Computed values

TiTaCN [R3m] by SevenNet-l3i5 (machine-learned potential) => volume of the unit cell (hexagonal axes) 126.5 Å³, number of formula units Z 3
tetragonal CdSn<sub>4</sub>S<sub>4</sub>Te [I4/m, No. 87] by SG4 => volume of the unit cell (Z = 2) 486.0 Å³
scheelite-type MoBaO<sub>4</sub> by r2SCAN+D4 => volume of the unit cell 398.2 Å³, number of formula units Z 4
bct In by PBEsol => volume of the unit cell 51.19 Å³, number of atoms in the cell 2